* Ca$_{5}$CAs$_{2}$ (space group #55): r2SCAN total magnetic moment per formula unit 0.00 Bohr magnetons
* AgScMoO$_{5}$ (space group #194): r2SCAN total magnetic moment per formula unit 0.00 Bohr magnetons
* SrAu$_{2}$Se$_{2}$ (space group #141): r2SCAN+rVV10 magnetic moment 0.00 μB per formula unit
* Li$_{2}$LaTa$_{2}$O$_{7}$ (space group #139): r2SCAN magnetic moment per formula unit 0.00 μB
* Ba$_{2}$SrSeO$_{6}$ (space group #225): r2SCAN magnetic moment 0.00 μB per formula unit
* manganese phosphide (space group #225): r2SCAN total spin moment per formula unit 3.9 μB
* ZrTi$_{2}$S (space group #63): r2SCAN total magnetization 0.00 μB per formula unit
* CsTcO4 (space group I41/a): PBE magnetic moment 0.00 μB per formula unit
* CoPdPt (space group #44): OFR2 (remark: another spin order may be lower) total magnetic moment per formula unit 2.66 Bohr magnetons
* Fe3Al8 (space group C2/c): r2SCAN total magnetic moment 0.00 μB/formula unit
* Fe$_{3}$NiB$_{2}$ (space group #42): r2SCAN magnetic moment 7.39 μB per formula unit
* Hg32Be7TcSe40 (space group P-4): r2SCAN+rVV10 total spin moment 0.00 μB/formula unit
* K$_{3}$Na$_{3}$NiF$_{8}$ (space group #166): r2SCAN+U net moment per formula unit 2.00 μB
* TiIn$_{3}$O$_{6}$ (space group #146): PBEsol (remark: another spin order may be lower) net magnetic moment 0.52 μB/formula unit
* strontium hydroxychloride (space group #186): r2SCAN+rVV10 total spin moment per formula unit 0.00 μB
* La$_{2}$Nb$_{12}$W$_{3}$O$_{37}$ (space group #12): r2SCAN (remark: the magnetic order is undecided) magnetic moment 2.47 μB/formula unit
* Hf$_{3}$VCo$_{4}$ (space group #123): r2SCAN-L (remark: another spin order may be lower) magnetic moment 4.96 μB per formula unit
* In$_{6}$Ga$_{3}$Br$_{14}$ (space group #143): r2SCAN+rVV10 net magnetic moment 0.00 μB per formula unit
* Mg$_{2}$Ga$_{2}$AlVS$_{6}$Se$_{2}$ (space group #8): PBEsol (remark: another spin order may be lower) total magnetic moment per formula unit 2.00 μB
* MoWF$_{10}$ (space group #2): HSE06 (remark: another spin order may be lower) total magnetic moment 2.00 μB per formula unit
* Nb$_{3}$Tc$_{2}$ (space group #123): r2SCAN+rVV10 total spin moment per formula unit 0.00 μB
* Gd4P3Sb (space group Cmmm): PBEsol (remark: another spin order may be lower) magnetic moment 27.90 μB per formula unit
* Na$_{4}$Li$_{8}$Sn$_{3}$P (space group #221): r2SCAN magnetic moment 0.00 μB per formula unit
* rock-salt NaCl (space group Fm-3m): r2SCAN+rVV10 total magnetic moment 0.00 μB per formula unit